| Formula | Space group | Method | Result |
|---|---|---|---|
| ZnHg₂In₃P₃S₃ | Cm, #8 | PET-MAD-S 1.6+D3(BJ) (machine-learned potential) | cell volume V (24 atoms) 585.5 Å³ |
| BaLaFe₂O₆ | P4/mmm, #123 | DFT (r2SCAN) | cell volume V (10 atoms) 120.6 Å³ |
| Al₅N₂AsSb₂ | R3m, #160 | PET-OMAD-S (machine-learned potential) | cell volume V (hexagonal axes) 525.5 Å³; number of atoms in the cell 30 |
| BaLi₂GeS₄ | I4̄2m, #121 | DFT (PBE) | cell volume V 366.4 Å³; number of formula units Z 2 |